Computed values

wurtzite gallium(III) nitride (space group P6₃mc), complex formed by a B dopant on a Ga site and a Cd dopant on a Ga site (B_Ga–Cd_Ga); r²SCAN; (0/+1) charge transition level above the VBM -0.12 eV; (-1/0) charge transition level above the VBM 0.27 eV
K2HfH6 (space group P-62m), interstitial H; HSE06; (-1/+1) charge transition level above the VBM 2.92 eV; (-1/+1) charge transition level below the CBM 1.97 eV
B2 Cs1 Nb1 O6 (space group Pmn2₁), Ti dopant on a Nb site (Ti_Nb); r2SCAN with HSE06 band edges; (+1/+2) charge transition level above the VBM 0.76 eV; (+1/+2) charge transition level below the CBM 4.06 eV; (0/+1) charge transition level above the VBM 1.43 eV; (0/+1) charge transition level below the CBM 3.38 eV
CsCa(N₃)₃·H₂O (space group P1̄), N monovacancy (V_N), 2i site at (0.04, 0.82, 0.45); HSE06; (0/+1) charge transition level above the VBM 3.67 eV; (0/+1) charge transition level below the CBM 1.74 eV; (-1/0) charge transition level above the VBM 4.71 eV; (-1/0) charge transition level below the CBM 0.70 eV